## Cd3HgS4 (Cmmm)
PBEsol results
cell volume: 319.8 Å³
number of formula units Z: 2

## TlMo3O8 (P-3m1)
r²SCAN results
cell volume: 213.6 Å³
number of formula units Z: 1

## Cs$_3$VO$_3$Se (R3c, #161)
r2SCAN+rVV10 results
cell volume (hexagonal axes): 1347 Å³
number of formula units Z: 6

## Ti$_3$Ir$_3$GeSi$_2$ (P$\bar{6}$2m, #189)
PBEsol results
cell volume (Z = 1): 131.4 Å³
volume per atom: 14.59 Å³